DFT results

formula & space group & theory & remark & result \\
\hline
BiIn2CdAu2 & R3m, No. 160 & r2SCAN meta-GGA & - & conventional cell volume (hexagonal axes, Z = 3) 448.4 Å³ \\
Be2Si2P3As & C2 & PET-OMat-S (machine-learned potential) & - & cell volume 279.0 Å³; number of atoms in the cell 16 \\
TiNbRu2 & P4/mmm & PET-OMAD-S (machine-learned potential) & - & unit cell volume 59.38 Å³; number of formula units Z 1 \\
Hg5MgSeTe5 & P3m1, No. 156 & PET-OMat-S (machine-learned potential) & - & cell volume (Z = 1) 423.2 Å³ \\
GaScO3 & Cm, No. 8 & DFT (PBE) & - & unit-cell volume 233.2 Å³; number of atoms in the cell 20; volume per atom 11.66 Å³ \\
RhMgBa2O6 & Fm-3m, No. 225 & SevenNet-l3i5 (machine-learned potential) & not the ground state & unit cell volume 546.8 Å³; number of atoms in the cell 40 \\
SiC3 & P-4m2, No. 115 & DFT (PBE) & - & unit cell volume 32.30 Å³; number of atoms in the cell 4; volume per atom 8.076 Å³ \\
NbVS2Se2 & P-3m1, No. 164 & rev-vdW-DF2 & - & volume of the conventional unit cell 115.5 Å³; number of atoms in the cell 6 \\
ZrCu2 & Cmcm & HSE06 hybrid DFT & - & unit cell volume 190.2 Å³; number of formula units Z 4 \\
VRbCl6 & C2/m, No. 12 & DFT-LDA & - & conventional cell volume (Z = 2) 402.4 Å³ \\
Ga2Mg3Se6 & C2, No. 5 & r2SCAN+rVV10 & - & conventional cell volume 564.3 Å³; number of formula units Z 2 \\
BaRb2O2 & P2_1/c, No. 14 & r2SCAN+rVV10 & - & unit cell volume (20 atoms) 501.6 Å³; volume per atom 25.08 Å³ \\
Cs4UO11C3 & C2/c, No. 15 & r2SCAN meta-GGA & - & unit cell volume 1447 Å³; number of formula units Z 4; volume per atom 19.04 Å³ \\
Sn8Co & P-62m, No. 189 & SG4 & - & volume of the unit cell 216.6 Å³; number of atoms in the cell 9 \\
Co3C & Pnma & r2SCAN meta-GGA & - & cell volume V (16 atoms) 144.3 Å³; volume per atom 9.020 Å³ \\
Ni2GeTc2TeO14 & P-31c, No. 163 & r2SCAN+U+rVV10 & - & unit cell volume (Z = 2) 498.8 Å³ \\